* Li₃NdBi₂ (P3̄m1): r²SCAN real dielectric function ε1(633 nm) 8.3, ε″(633 nm) 15
* LaAu₂ (I4₁/amd): r²SCAN real dielectric function ε1(633 nm) -2.7, ε″(633 nm) 14
* NbV₂Co₉ (P4/mmm): r²SCAN real dielectric function ε1(633 nm) 0.49, ε″(633 nm) 50
* NiAuBi₃ (P2₁/m): r²SCAN+rVV10 real dielectric function ε1(633 nm) -5.6, ε″(633 nm) 28
* Ni3Sn-type La₃Al: r²SCAN real dielectric function ε1(633 nm) -10, ε″(633 nm) 28
* CaScZn4 (Pmmm): r²SCAN real dielectric function ε1(633 nm) -8.8, ε″(633 nm) 13
* PdPt₉Zn₂ (P4/mmm): r²SCAN real dielectric function ε1(633 nm) -19, ε″(633 nm) 23
* SrPd₃O₄ (Pm3̄n): r²SCAN real dielectric function ε1(633 nm) -0.06, ε″(633 nm) 9.9
* MgPd₂Al (P4/mmm): r²SCAN real dielectric function ε1(633 nm) -9.0, ε″(633 nm) 3.6
* Ca₄Au₃Al (Pmm2): r²SCAN real dielectric function ε1(633 nm) -8.5, ε″(633 nm) 8.5
* ScZr₂TaC₄ (P2/m): r²SCAN real dielectric function ε1(633 nm) 3.9, ε″(633 nm) 15
* LaMg2GeN (Cmcm): r²SCAN real dielectric function ε1(633 nm) 17, ε″(633 nm) 13